Computed values

r2SCAN+U predicts that bradleyite (Na3Mg(CO3)(PO4)) has a volume of the conventional unit cell of 298.2 Å³, a number of atoms in the cell of 26 and a volume per atom of 11.47 Å³.

r2SCAN meta-GGA gives CsLaMo2O8 (P-3m1) a unit cell volume of 273.7 Å³ and a number of formula units Z of 1.